Within r²SCAN+rVV10, TiP2S8 [P-4n2] is found to have a closest P–S contact distance of 1.98 angstrom, a shortest S–S distance of 2.03 angstrom and a closest Ti–S contact distance of 2.49 angstrom.